Formula	Space group	Theory	Phonon-limited resistivity at 300 K [μΩ cm]
YInAl2	P4/mmm	PBEsol	10.3